Sr<sub>6</sub>YCr(BO<sub>3</sub>)<sub>6</sub> (space group #148), at 300 K
functional: r²SCAN+U
phonon thermal conductivity: 2.3 W/(m K)
isotopically pure lattice thermal conductivity: 2.3 W/(m K)
lattice thermal conductivity including grain-boundary scattering (100 nm grains): 1.8 W/(m K)
lattice thermal diffusivity: 0.99 mm²/s
volumetric specific heat at constant volume: 2.29 MJ/(m³ K)
specific-heat-weighted anharmonic phonon linewidth in percent of frequency: 2.3